First-principles data

trigonal ZrSn2O6 in P-31m, no. 162 by rigid-ion Morse (force field) → lowest zone-center optical phonon frequency (negative if imaginary) 125.2 cm⁻¹
trigonal Ta2Ti3CN4 in P3m1, no. 156 by MACE-MPA-0 (machine-learned potential) → lowest zone-center optical phonon frequency (negative if imaginary) 58.59 cm⁻¹
orthorhombic Ni5In3 in Cmmm, no. 65 by SevenNet-l3i5 (machine-learned potential) → lowest zone-center optical phonon frequency (negative if imaginary) 56.30 cm⁻¹
hexagonal Cd2MgS3 in P63mc, no. 186 by DFT-PBEsol → lowest zone-center optical phonon frequency (negative if imaginary) 26.68 cm⁻¹, mean phonon thermal conductivity κph at a temperature of 300 K 9.801 W m-1 K-1, phonon thermal conductivity κph in the plane normal to c at 300 K 11.21 W m-1 K-1, lattice thermal conductivity in the c direction at 300 K 6.974 W m-1 K-1, κl,avg (300 K, no isotope scattering) 10.14 W m-1 K-1
cubic TiCrNiAl in F-43m, no. 216, uniaxial [001] strain of +1.2% by DFT-HSE06 → lowest zone-center optical phonon frequency (negative if imaginary) 142.9 cm⁻¹
rhombohedral Ag2SiTeO6 in R3, no. 146 by DFT-HSE06 → lowest zone-center optical phonon frequency (negative if imaginary) 79.40 cm⁻¹
CaAgRhH6 in F-43m by DFT-r2SCAN → lowest zone-center optical phonon frequency (negative if imaginary) 63.74 cm⁻¹, average ε∞ 5.090, direction-averaged n(0) 2.256, optical anisotropy Δn (ne − no) 0.000
Y5Sn3N8 in R-3m by DFT-PBEsol → lowest zone-center optical phonon frequency (negative if imaginary) -53.76 cm⁻¹
rhombohedral calcium dichloride in R-3m, no. 166 by rev-vdW-DF2 → lowest zone-center optical phonon frequency (negative if imaginary) 165.9 cm⁻¹, mean phonon thermal conductivity κph at a temperature of 300 K 3.382 W m-1 K-1, κl,avg (300 K, no isotope scattering) 3.418 W m-1 K-1 [experiment: CaCl2 (Pnnm): thermal conductivity 0.04 W/(cm K)]
tetragonal RuNiSi2 in P4mm, no. 99 by PET-OMat-S (machine-learned potential) → lowest zone-center optical phonon frequency (negative if imaginary) 152.9 cm⁻¹
trigonal LiLuSTe in P3m1, no. 156 by HISS → lowest zone-center optical phonon frequency (negative if imaginary) 90.09 cm⁻¹
Sr2NiCuSb2 in P-6m2, -2.4% biaxial strain in the (0001) plane by DFT-r2SCAN → lowest zone-center optical phonon frequency (negative if imaginary) 63.48 cm⁻¹
TiNiCuAl in F-43m by AM05 → lowest zone-center optical phonon frequency (negative if imaginary) 137.5 cm⁻¹
Cd2HgZn3Te6 in P3m1 by DFT-r2SCAN → lowest zone-center optical phonon frequency (negative if imaginary) 18.33 cm⁻¹, mean phonon thermal conductivity κph at a temperature of 300 K 2.184 W m-1 K-1, phonon thermal conductivity κph in the plane normal to c at 300 K 2.593 W m-1 K-1, κl,avg (300 K, no isotope scattering) 2.216 W m-1 K-1
NbWAu8 in Cmmm by DFT-PBEsol → lowest zone-center optical phonon frequency (negative if imaginary) 47.90 cm⁻¹
trigonal Zr2SnS5Se in P3m1, no. 156, under an applied pressure of 1 GPa by HSE06+D3(BJ) → lowest zone-center optical phonon frequency (negative if imaginary) 33.17 cm⁻¹
MgLuCu2 in Fm-3m by WC → lowest zone-center optical phonon frequency (negative if imaginary) 105.0 cm⁻¹
monoclinic Mg2La2CuAgP4 in Cm, no. 8 by MACE-MPA-0 (machine-learned potential) → lowest zone-center optical phonon frequency (negative if imaginary) 58.82 cm⁻¹
orthorhombic CoPt2 in Immm, no. 71 by DFT-PBEsol → lowest zone-center optical phonon frequency (negative if imaginary) 105.8 cm⁻¹
orthorhombic ordered InP0.2As0.2Sb0.6 in Imm2, no. 44 by DFT-PBEsol → lowest zone-center optical phonon frequency (negative if imaginary) 32.63 cm⁻¹
rhombohedral Ga4N2PAs in R3m, no. 160 by DFT-PBEsol → lowest zone-center optical phonon frequency (negative if imaginary) 53.46 cm⁻¹
orthorhombic Y3C in Immm, no. 71 by rev-vdW-DF2 → lowest zone-center optical phonon frequency (negative if imaginary) 106.9 cm⁻¹
rhombohedral AuTaO3 in R-3c, no. 167 by SevenNet-l3i5+D3(BJ) (machine-learned potential) → lowest zone-center optical phonon frequency (negative if imaginary) -29.92 cm⁻¹
tetragonal ScTiPt2 in P4/mmm, no. 123 by PET-OMat-S (machine-learned potential) → lowest zone-center optical phonon frequency (negative if imaginary) 66.23 cm⁻¹
rhombohedral Ta2GeC in R3m, no. 160 by DFT-PBEsol → lowest zone-center optical phonon frequency (negative if imaginary) 152.7 cm⁻¹
In4NAs3 in R3m, -0.8% biaxial strain in the (0001) plane by PET-OMat-S (machine-learned potential) → lowest zone-center optical phonon frequency (negative if imaginary) 33.00 cm⁻¹
chalcopyrite copper aluminum sulfide, biaxially strained by +3% in the (110) plane, cell otherwise fixed by PET-OMAD-S (machine-learned potential) → lowest zone-center optical phonon frequency (negative if imaginary) 76.66 cm⁻¹
GaAl2N3 in P3m1, -2% biaxial strain in the (0001) plane by DFT-r2SCAN → lowest zone-center optical phonon frequency (negative if imaginary) 151.7 cm⁻¹, mean phonon thermal conductivity κph at a temperature of 300 K 165.4 W m-1 K-1, phonon thermal conductivity κph in the plane normal to c at 300 K 199.6 W m-1 K-1, lattice thermal conductivity in the c direction at 300 K 97.07 W m-1 K-1, κl,avg (300 K, no isotope scattering) 176.1 W m-1 K-1
rhombohedral ordered InP0.25Sb0.75 in R3m, no. 160, biaxially strained by -4.5% in the (0001) plane by DFT-r2SCAN → lowest zone-center optical phonon frequency (negative if imaginary) 27.69 cm⁻¹
fergusonite lutetium orthoniobate, biaxially strained by +2% in the (001) plane, cell otherwise fixed by DFT-HSE06 → lowest zone-center optical phonon frequency (negative if imaginary) 100.5 cm⁻¹
trigonal ordered LaPd2In0.5Al0.5 in P-3m1, no. 164 by DFT-PBEsol → lowest zone-center optical phonon frequency (negative if imaginary) 55.50 cm⁻¹
tetragonal Gd2AsN in P4/mmm, no. 123 by DFT-r2SCAN → lowest zone-center optical phonon frequency (negative if imaginary) -176.2 cm⁻¹